| compound | symmetry | method | result |
|---|---|---|---|
| orthorhombic Ba$_{2}$MgHfS$_{5}$ | No. 36 | r2SCAN+rVV10 | P$_{s}$ 25.9 μC cm⁻²; barrier height for polarisation switching, upper bound 48.2 meV per atom; upper bound on the polar well depth 48.2 meV per atom; upper bound on the ideal switching field 41.4 MV/cm; energy of the nonpolar reference structure relative to the polar phase 48.2 meV per atom |
| Mg3ZnO4 | Cm | r2SCAN | P$_{s}$ 76.9 μC cm⁻²; barrier height for polarisation switching, upper bound 152 meV per atom; upper bound on the polar well depth -60.4 meV per atom; upper bound on the ideal switching field 72.4 MV/cm; energy of the nonpolar reference structure relative to the polar phase -58.5 meV per atom |
| Co-1212 (Sr$_{2}$YCu$_{2}$CoO$_{7}$) | - | r2SCAN+U | P$_{s}$ 20.5 μC cm⁻²; barrier height for polarisation switching, upper bound 40.1 meV per atom |